First-principles data

Formula	Space group	Theory	Result
Sc5GeSeS4	C2/m	HSE06	conventional cell volume 443.7 Å³; number of formula units Z 2; volume per atom 20.17 Å³
normal spinel magnesium gallate	-	PBE	unit cell volume 604.8 Å³; number of formula units Z 8
Na2InYIBr5	P1	LDA	cell volume V (10 atoms) 315.9 Å³; volume per atom 31.59 Å³
AuSbSe2	P3m1	PBEsol	unit cell volume (4 atoms) 113.9 Å³; volume per atom 28.47 Å³
ScInGa2N4	R3m	PBE	conventional cell volume (hexagonal axes) 263.8 Å³; number of formula units Z 3
ZnSnGePAs	P1	HSE06	volume of the unit cell (Z = 1) 110.0 Å³
Cu2CdSiSe2Te2	Fmm2	HSE06	unit cell volume 813.2 Å³; number of atoms in the cell 32
WMoS2Se2	Cm	PBE+D3(BJ)	cell volume V 447.1 Å³; number of formula units Z 4
YNi4Sn6	I-42m	PBEsol	volume of the conventional unit cell 417.8 Å³; number of formula units Z 2
PbGeBiAs	R3m	rev-vdW-DF2	volume of the unit cell (hexagonal axes, Z = 3) 348.2 Å³; volume per atom 29.02 Å³
BaMg2P2	I4/mmm	HSEsol	volume of the unit cell 233.4 Å³; number of atoms in the cell 10
Ga5P3Sb2	Imm2	PET-OMat-S (machine-learned potential)	cell volume V 483.6 Å³; number of formula units Z 2